formula	functional	remark	threshold-voltage change (ΔVTH) [V]	increase in stack thickness [Å]	ΔE per cation vs. crystalline oxide [eV]
amorphous SiO2/largely crystalline HfO2 stack with an Ge–La oxide layer (50% Ge, 50% La) at a total cation areal density of 3.6×10¹⁴ cm⁻²	DFT (r2SCAN)	a learned potential made the glass; this method failed its lab check	-0.225	1.429	-0.119
SiO2/HfO2 (amorphous, oxide dipole layer with Ta/Al = 75/25)	DFT (r2SCAN)	a learned potential made the glass	0.017	2.98	0.261